Calculations on Ba3Ge2P4 (space group C2/c) with r²SCAN+rVV10 yield a formation energy relative to the convex hull of 5 meV atom⁻¹, an atomization energy per atom of 4.16 eV atom⁻¹ and a density ρ of 4.33 g/cm3.